B2CS in I-42d by r2SCAN => cell volume 141.1 Å³, number of atoms in the cell 16, volume per atom 8.820 Å³
Ru₂LaP₂ in I4/mmm by r2SCAN => cell volume (10 atoms) 177.8 Å³